First-principles data

PBE run on ScFeC (P-62m) finished: bulk modulus K = 206 GPa